DFT results

formula	symmetry	method	result
monoclinic Bi₂PaRb₂S₆	C2/m, #12	r2SCAN+rVV10	abs(CQ) for Bi 41.8 MHz; highest-frequency Bi NQR line 6.38 MHz
TaNb2B2	P4/mbm	r2SCAN	abs(CQ) for Nb 11.1 MHz; highest-frequency Nb NQR line 1.76 MHz; Vzz at the B nucleus -0.13 ×10²¹ V/m²; B quadrupolar asymmetry parameter ηQ 0.06; abs(CQ) for B 0.126 MHz; highest-frequency B NQR line 0.063 MHz
hexagonal As₂EuIn₂	P6₃/mmc, #194	r2SCAN+rVV10	abs(CQ) for In 189 MHz; highest-frequency In NQR line 31.5 MHz; Vzz at the As nucleus -6.54 ×10²¹ V/m²; As quadrupolar asymmetry parameter ηQ 0.00; abs(CQ) for As 49.2 MHz; highest-frequency As NQR line 24.6 MHz
hexagonal HfNi₉Sc₂	P6₃/mmc, #194	r2SCAN	abs(CQ) for Hf 1628 MHz; highest-frequency Hf NQR line 349 MHz
monoclinic Ca₂Ga₂Ir	C2/c, #15	r2SCAN	abs(CQ) for Ga 44.9 MHz; highest-frequency Ga NQR line 23.7 MHz
orthorhombic F₃MoO₂Rb	Imma, #74	r2SCAN	abs(CQ) for Mo 3.52 MHz; highest-frequency Mo NQR line 1.04 MHz; Vzz at the O nucleus 5.94 ×10²¹ V/m²; O quadrupolar asymmetry parameter ηQ 0.08; abs(CQ) for O 3.68 MHz; highest-frequency O NQR line 1.10 MHz
orthorhombic Cu₂Ga₂Sc₃	Immm, #71	r2SCAN	abs(CQ) for Ga 42.6 MHz; highest-frequency Ga NQR line 22.0 MHz
orthorhombic Ba₂BiS₅Sb	Cmc2₁, #36	r2SCAN+rVV10	abs(CQ) for Sb 93.0 MHz; highest-frequency Sb NQR line 24.8 MHz
orthorhombic BrHK₂	Pnma, #62	r2SCAN+rVV10	abs(CQ) for Br 4.19 MHz; highest-frequency Br NQR line 2.29 MHz
orthorhombic BaBi₂O₅	Cmcm, #63	r2SCAN	abs(CQ) for Bi 282 MHz; highest-frequency Bi NQR line 46.8 MHz
rhombohedral INaNi₂O₆	R3, #146	r2SCAN+U	abs(CQ) for I 15.5 MHz; highest-frequency I NQR line 4.65 MHz
orthorhombic La₃MgO	Cmmm, #65	r2SCAN+rVV10	abs(CQ) for O 0.314 MHz; highest-frequency O NQR line 0.094 MHz
monoclinic CaCl₈Na₂Pu	P2/m, #10	r2SCAN+U	abs(CQ) for Ca 4.51 MHz; highest-frequency Ca NQR line 0.950 MHz
tetragonal B₂Nb₂Ru	P4/mbm, #127	r2SCAN	abs(CQ) for Ru 15.8 MHz; highest-frequency Ru NQR line 4.74 MHz; Vzz at the B nucleus -0.18 ×10²¹ V/m²; B quadrupolar asymmetry parameter ηQ 0.49; abs(CQ) for B 0.175 MHz; highest-frequency B NQR line 0.091 MHz
trigonal CsNaPRb	P-3m1, #164	r2SCAN+rVV10	abs(CQ) for Rb 4.44 MHz; highest-frequency Rb NQR line 2.22 MHz; Vzz at the Na nucleus 2.14 ×10²¹ V/m²; Na quadrupolar asymmetry parameter ηQ 0.00; abs(CQ) for Na 5.39 MHz; highest-frequency Na NQR line 2.70 MHz
Ru2ZnGa2	P4/mbm	r2SCAN	abs(CQ) for Zn 32.1 MHz; highest-frequency Zn NQR line 9.62 MHz; Vzz at the Ga nucleus 4.17 ×10²¹ V/m²; Ga quadrupolar asymmetry parameter ηQ 0.38; abs(CQ) for Ga 17.2 MHz; highest-frequency Ga NQR line 8.83 MHz
triclinic C₁₁H₁₃NO₃S	P-1, #2	r2SCAN+rVV10	abs(CQ) for S 7.82 MHz; highest-frequency S NQR line 3.94 MHz
trigonal MgNbO₆Te	P-31c, #163	r2SCAN	abs(CQ) for O 5.65 MHz; highest-frequency O NQR line 1.64 MHz
tetragonal AlMoO₆V	P4₂nm, #102	r2SCAN+U	abs(CQ) for V 6.75 MHz; highest-frequency V NQR line 1.45 MHz; Vzz at the Mo nucleus -4.29 ×10²¹ V/m²; Mo quadrupolar asymmetry parameter ηQ 0.99; abs(CQ) for Mo 2.28 MHz; highest-frequency Mo NQR line 0.604 MHz
tetragonal B₂CoIrSc	I-4m2, #119	r2SCAN	abs(CQ) for Co 25.7 MHz; highest-frequency Co NQR line 5.50 MHz; Vzz at the B nucleus -0.26 ×10²¹ V/m²; abs(CQ) for B 0.258 MHz; highest-frequency B NQR line 0.134 MHz
VPdSi	Pnma	r2SCAN	abs(CQ) for Pd 20.4 MHz; highest-frequency Pd NQR line 6.04 MHz; Vzz at the Si nucleus 1.30 ×10²¹ V/m²; Si quadrupolar asymmetry parameter ηQ 0.36
K2LaSbTe4	P2/m	r2SCAN+rVV10	abs(CQ) for Sb 33.5 MHz; highest-frequency Sb NQR line 8.91 MHz
hexagonal NiTiZn	P-62m, #189	r2SCAN	abs(CQ) for Zn 9.02 MHz; highest-frequency Zn NQR line 2.69 MHz
orthorhombic AlCa₃Ga	Cmcm, #63	r2SCAN	abs(CQ) for Al 1.58 MHz; highest-frequency Al NQR line 0.473 MHz